formula; theory; flatness of the equilibrium shape; mean surface energy of the equilibrium shape [J/m²]
h-YInO3; r2SCAN; 1; 1.27